compound & symmetry & system & method & remark & result \\
\hline
zinc blende ZnO & - & substitutional carbon impurity at the oxygen site & HSE06 & - & transition level above valence band (+1/0) 1.16 eV; transition level below conduction band (+1/0) 1.24 eV; transition level above valence band (0/-1) 2.26 eV; transition level below conduction band (0/-1) 0.14 eV \\
ZrO glass (atomic ratio Zr:O = 33.3:66.7) & - & substitutional rhodium impurity at the zirconium site, avg. over sites & HSE06 & this method failed its lab check; a learned potential made the glass & transition level above valence band (-2/-3) 4.08 eV; transition level below conduction band (-2/-3) 1.13 eV; transition level above valence band (+1/-1) 1.65 eV; transition level below conduction band (+1/-1) 3.55 eV \\
In4AsP3 & Amm2 & O on P's site, site 4d at 0 0.25 0.62 & r2SCAN+rVV10 with HSE06 band edges & - & transition level above valence band (+1/0) 0.89 eV; transition level below conduction band (+1/0) 0.21 eV \\
BaAuSF & Cmme, no. 67 & antisite fluorine on the sulfur sublattice & r2SCAN with HSE06 band edges & - & transition level above valence band (+1/0) 0.36 eV; transition level below conduction band (+1/0) 1.99 eV; transition level above valence band (0/-1) 0.49 eV; transition level below conduction band (0/-1) 1.87 eV; transition level above valence band (-1/-3) 2.00 eV \\
aluminum orthotantalate & I41md, no. 109 & substitutional tungsten impurity at the tantalum site & HSE06 & - & transition level above valence band (+1/0) 2.59 eV; transition level below conduction band (+1/0) 1.68 eV \\
rutile SnO2 & P42/mnm & Zn on Sn's site next to Zn on Sn's site & PBE0 & the host may rearrange around Zn_Sn–Zn_Sn(-1); the host may rearrange around Zn_Sn–Zn_Sn(-2) & transition level above valence band (-1/-2) 2.05 eV \\
AgBiP2S6 & P-1, no. 2 & sulfur vacancy, Wyckoff position 2i (0.18, 0.82, 0.08) & DD-RSH-CAM & - & transition level above valence band (+2/0) 0.72 eV; transition level below conduction band (+2/0) 1.47 eV; transition level above valence band (0/-2) 1.81 eV; transition level below conduction band (0/-2) 0.38 eV \\
Si2N2O & Cmc21 & F on O's site next to N on O's site & r²SCAN & F_O–N_O(-2) has rearranged away from the named sites & transition level above valence band (0/-2) 3.71 eV \\
orthorhombic perovskite calcium zirconium trioxide & - & substitutional iron impurity at the zirconium site & HSE06 & - & transition level above valence band (+2/+1) 0.65 eV; transition level below conduction band (+2/+1) 5.02 eV; transition level above valence band (+1/0) 1.22 eV; transition level below conduction band (+1/0) 4.44 eV; transition level above valence band (0/-1) 1.24 eV; transition level below conduction band (0/-1) 4.42 eV \\
InSbO4 & P21/c & Sb on In's site & r2SCAN with HSE06 band edges & further charges may be stable & transition level above valence band (+2/+1) 2.64 eV; transition level below conduction band (+2/+1) 0.10 eV; transition level above valence band (+1/0) 2.71 eV; transition level below conduction band (+1/0) 0.02 eV \\
PtN2S2 & C2/m, no. 12 & sulfur vacancy & HSE06 & - & transition level above valence band (+1/0) 0.75 eV; transition level below conduction band (+1/0) 1.92 eV; transition level above valence band (0/-1) 1.92 eV; transition level below conduction band (0/-1) 0.75 eV; transition level above valence band (-1/-2) 2.61 eV; transition level below conduction band (-1/-2) 0.06 eV \\
BaMgTe2O7 & Ama2, no. 40 & substitutional chlorine impurity at the oxygen site, 8c (0.01, 0.34, 0.81) & HSE06 & - & transition level above valence band (+1/-1) 2.59 eV; transition level below conduction band (+1/-1) 1.23 eV \\
ZnSnO glass (atomic ratio Zn:Sn:O = 20:20:60) & - & oxygen interstitial, avg. over sites & HSE06 & this method failed its lab check; a learned potential made the glass & transition level above valence band (0/-2) 1.92 eV; transition level below conduction band (0/-2) 0.58 eV \\
CdSiAsP & Cc, no. 9 & substitutional niobium impurity at the silicon site & HSE06 & - & transition level above valence band (+1/0) 0.48 eV; transition level below conduction band (+1/0) 1.34 eV; transition level above valence band (0/-1) 1.32 eV; transition level below conduction band (0/-1) 0.50 eV \\
K4Na2Si6O15 & C2/c & Ba on K's site, site 8f at 0.06 0.13 0.17 & r2SCAN with HSE06 band edges & further charges may be stable & transition level above valence band (+1/0) 5.78 eV; transition level below conduction band (+1/0) 0.21 eV \\
kyanite (Al2SiO5) & - & antisite aluminum on the silicon sublattice, Wyckoff position 2i (0.31, 0.29, 0.67) & HSE06 & further charges may be stable & transition level above valence band (0/-1) 1.03 eV; transition level below conduction band (0/-1) 6.69 eV \\
ordered Ba0.5Ca0.5CO3 & P21/m, no. 11 & oxygen vacancy, Wyck. 4f, x/a = 0.35, y/b = 0.54, z/c = 0.11 & HSE06 & further charges may be stable & transition level above valence band (+2/0) 2.50 eV; transition level below conduction band (+2/0) 4.22 eV; transition level above valence band (0/-1) 5.62 eV; transition level below conduction band (0/-1) 1.11 eV; transition level above valence band (-1/-2) 6.33 eV; transition level below conduction band (-1/-2) 0.39 eV \\
Ca7NbSi4O17F & Pc, no. 7 & substitutional aluminum impurity at the silicon site, Wyck. 2a, frac. coords. 0.03 0.43 0.45 & HSE06 & - & transition level above valence band (0/-1) 1.01 eV; transition level below conduction band (0/-1) 4.58 eV \\
rhombohedral BiI3 & R-3 & Ni on Bi's site & r2SCAN+rVV10 with HSE06 band edges & - & transition level above valence band (+1/0) 0.38 eV; transition level below conduction band (+1/0) 2.70 eV; transition level above valence band (0/-1) 0.65 eV; transition level below conduction band (0/-1) 2.43 eV; transition level above valence band (-1/-2) 2.60 eV; transition level below conduction band (-1/-2) 0.48 eV \\
wurtsalt ZnZrN2 & P3m1 & Al on Zr's site & r2SCAN with HSE06 band edges & - & transition level above valence band (0/-1) 0.01 eV; transition level below conduction band (0/-1) 3.20 eV \\
Na8GeAs4 & Fd-3m, no. 227 & germanium vacancy & r2SCAN with HSE06 band edges & further charges may be stable & transition level above valence band (+2/+1) 0.39 eV; transition level below conduction band (+2/+1) 0.31 eV \\
Al4Sb3As & P-43m & interstitial H & r2SCAN+rVV10 with HSE06 band edges & - & transition level above valence band (+1/-1) 0.56 eV; transition level below conduction band (+1/-1) 0.86 eV \\
β-RbSmMo2O8 & - & antisite molybdenum on the samarium sublattice & HSE06 & 4f levels left out & transition level above valence band (+3/+2) 0.65 eV; transition level below conduction band (+3/+2) 4.46 eV; transition level above valence band (+2/+1) 1.96 eV; transition level below conduction band (+2/+1) 3.15 eV; transition level above valence band (+1/0) 2.94 eV; transition level below conduction band (+1/0) 2.16 eV \\
Ag2InBS4 & I-4 & Co on In's site & r2SCAN with HSE06 band edges & - & transition level above valence band (0/-1) 0.83 eV; transition level below conduction band (0/-1) 1.32 eV \\